Simulation summary

With r2SCAN+rVV10 shifted to the HSE06 gap, we obtain for NaTlAl<sub>2</sub>Cl<sub>8</sub> in R-3 a long-wavelength index of refraction of 1.72, a high-frequency dielectric constant of 2.96, a refractive index at 589 nm of 1.75, an optical birefringence (λ → ∞) of 0.003, an optical birefringence at 589 nm of 0.004 and a constringence of 41.